## ZrTe (P-6m2), +1.5% uniaxial strain along [11-20], other dimensions held
HSE results
softest optical mode frequency at q = 0 (negative if unstable): 202.8 1/cm

## amorphous GeTe (atomic ratio Ge:Te = 23:77)
r2SCAN+rVV10 results
remark: a learned potential made the glass
density: 5.40 g/cc